First-principles data

Within r2SCAN, tetragonal NaTa10Nb4W7Bi2 (space group P4/mmm, no. 123) is found to have an elastic shear modulus of 44 GPa and an elastic modulus of 119 GPa.
MgZnNiTi3O9 (space group P3) was studied in r2SCAN+U, where its 300 K effective density of valence-band states N_V equals 6.5e+20 cm⁻³, its splitting between the top valence band and the next same-spin band equals 0.00 eV and its depth of the opposite-spin valence-band top below the VBM equals 0.05 eV.